DFT results

Al3SbSe4 [P2_1/m] | r2SCAN+rVV10 | weight loss as selenium in the first decomposition step 15.2 %